Computed values

According to DFT-r2SCAN, ErTaIr6 (P4/mmm) has a volume of the unit cell (8 atoms) of 123.4 Å³.

At the SCAN+rVV10 level, CdRhPdZn (F-43m) shows a unit-cell volume of 238.2 Å³ and a number of formula units Z of 4.

At the DFT-r2SCAN level, BaCu2P4 (I4/mmm) shows a unit-cell volume of 265.3 Å³, a number of formula units Z of 2 and a volume per atom of 18.95 Å³.

According to DFT-r2SCAN, SrLaO4 (Cm) has a unit-cell volume of 193.7 Å³, a number of atoms in the cell of 12 and a volume per atom of 16.14 Å³.

At the MACE-MPA-0+D3(BJ) (machine-learned potential) level, zirconium(IV) silicate (ZrSiO4) (P2) shows a cell volume V of 300.0 Å³ and a number of atoms in the cell of 18.

At the DFT-PBEsol level, Mn3CoPtNi (P4mm) shows a cell volume V of 75.74 Å³ and a number of atoms in the cell of 6.

According to PET-OMat-S (machine-learned potential), LaAu2 (Cmmm) has a cell volume V of 147.3 Å³ and a number of atoms in the cell of 6.

According to DFT (LDA), SnSeTe (P-3m1) has a volume of the conventional unit cell (6 atoms) of 156.8 Å³ and a volume per atom of 26.13 Å³.

According to DFT-r2SCAN, YV2Ir2 (I4/mmm) has a volume of the conventional unit cell of 179.9 Å³ and a number of atoms in the cell of 10.

At the DFT-HSE06 level, In6WO12 (R-3) shows a volume of the unit cell (hexagonal axes, 57 atoms) of 699.4 Å³.

At the HSE12s level, Zr2TiZn3 (P4/mmm) shows a cell volume of 105.2 Å³ and a number of atoms in the cell of 6.

At the DFT-r2SCAN level, Li3CuGa4S8 (P-4) shows a conventional cell volume (16 atoms) of 312.2 Å³ and a volume per atom of 19.51 Å³.

At the DFT-PBE level, digold sulfide (Au2S) (Pn-3m) shows a unit cell volume (6 atoms) of 154.1 Å³ and a volume per atom of 25.69 Å³.

At the MACE-MPA-0 (machine-learned potential) level, MgLaPdSi2 (I-4m2) shows a unit cell volume (Z = 2) of 194.5 Å³ and a volume per atom of 19.45 Å³.

According to r2SCAN+rVV10, Ca2LuBiO6 (R-3) has a unit cell volume (hexagonal axes, 30 atoms) of 414.0 Å³.

At the DFT-PBEsol level, cubic trihafnium tetranitride (I-43d) shows a volume of the unit cell (28 atoms) of 294.5 Å³.